Crystal & Method & Remark & Result \\
\hline
cubic CdS(110) grown on CdSnAs$_2$(110) & HSE06 hybrid DFT & not checked against measurements & ΔE$_v$ (CdS relative to CdSnAs$_2$) -1.38 eV; ΔE$_c$ (CdS relative to CdSnAs$_2$) 0.54 eV \\
CuBr(110) grown on Sr$_3$Sn$_2$O$_7$(100), lattice match 2 & r2SCAN+rVV10 with HSE06 band edges & - & ΔE$_v$ (CuBr relative to Sr$_3$Sn$_2$O$_7$) 1.59 eV; ΔE$_c$ (CuBr relative to Sr$_3$Sn$_2$O$_7$) -0.356 eV \\
MgAl$_2$C$_2$(10$\bar{1}$1) grown on Ba$_2$ZnAs$_2$(010) & r2SCAN+rVV10 with HSE06 band edges & - & ΔE$_v$ (MgAl$_2$C$_2$ relative to Ba$_2$ZnAs$_2$) -0.03 eV; ΔE$_c$ (MgAl$_2$C$_2$ relative to Ba$_2$ZnAs$_2$) 1.38 eV \\
Li$_3$NbO$_4$(110) grown on BaSiO$_3$(001) & r2SCAN+rVV10 with HSE06 band edges & - & ΔE$_v$ (Li$_3$NbO$_4$ relative to BaSiO$_3$) 0.0187 eV; ΔE$_c$ (Li$_3$NbO$_4$ relative to BaSiO$_3$) -0.957 eV \\